Calculated properties

crystal, symmetry, theory, remark, result
La2AuGa, No. 11, DFT (r2SCAN), -, cell volume V 225.2 Å³; number of formula units Z 2; volume per atom 28.15 Å³
Pd2Ga3, No. 164, DFT (r2SCAN), -, cell volume V 81.01 Å³; number of formula units Z 1; volume per atom 16.20 Å³
LuRuSn, P4/nmm, DFT (PBEsol), -, cell volume V 127.5 Å³; number of atoms in the cell 6
YScO3, No. 161, hybrid DFT (HSE06), -, "cell volume V (hexagonal axes, 30 atoms) 385.4 Å³"
Ti2AuAg, Pmm2, DFT (PBEsol), -, cell volume V (4 atoms) 65.41 Å³
PtPbBi, P213, r2SCAN+rVV10, -, cell volume V 305.9 Å³; number of formula units Z 4; volume per atom 25.49 Å³
HfSnO4, No. 13, hybrid DFT (HSE06), -, cell volume V 144.8 Å³; number of formula units Z 2; volume per atom 12.06 Å³
Na6O(PO4)Cl, No. 216, r2SCAN+rVV10, -, cell volume V (Z = 4) 803.9 Å³; volume per atom 15.46 Å³
Zr2FeIn, P4/mmm, PET-OMat-S (machine-learned potential), -, cell volume V (Z = 1) 77.68 Å³
CoGe, F-43m, SevenNet-l3i5 (machine-learned potential), -, cell volume V (8 atoms) 140.3 Å³; volume per atom 17.54 Å³
AuMnSi, No. 216, DFT (r2SCAN), -, cell volume V 214.6 Å³; number of formula units Z 4
CaCo2Ge2O8, Cc, PBE+U, -, cell volume V (Z = 4) 760.8 Å³
pyrochlore Bi2Pt2O7, -, DFT (r2SCAN), -, cell volume V 1133 Å³; number of formula units Z 8
D022 NbAl3, I4/mmm, DFT (r2SCAN), -, cell volume V (8 atoms) 125.8 Å³; volume per atom 15.73 Å³
Hf2ZrSiO8, Pmm2, DFT (PBEsol), -, cell volume V (Z = 1) 126.3 Å³; volume per atom 10.52 Å³
CdHgZnSe3, P3m1, Stillinger-Weber (force field), -, cell volume V 156.2 Å³; number of formula units Z 1; volume per atom 26.03 Å³
Pt, -, DFT (PBEsol), -, cell volume V 60.14 Å³; number of atoms in the cell 4
MgZn3W4N8, No. 12, DFT (PBEsol), -, cell volume V 312.0 Å³; number of atoms in the cell 32
YScGeO5, No. 15, DFT (r2SCAN), -, cell volume V 404.5 Å³; number of formula units Z 4
Mn4FePtNi4, No. 83, HISS, doubtful: it relaxed to a cell whose proportions differ from the given one's by over 8%, cell volume V 135.9 Å³; number of atoms in the cell 10
NbIrPb, No. 216, WC, -, cell volume V (12 atoms) 244.9 Å³
HfFePd6, No. 123, DFT (r2SCAN), not the ground state, cell volume V 242.0 Å³; number of formula units Z 2; volume per atom 15.12 Å³
wolframite-type NiMoO4, -, DFT (PBEsol), not the ground state, cell volume V 122.7 Å³; number of formula units Z 2
TlY3O6, No. 148, hybrid DFT (HSE06), -, cell volume V (hexagonal axes) 891.0 Å³; number of formula units Z 6; volume per atom 14.85 Å³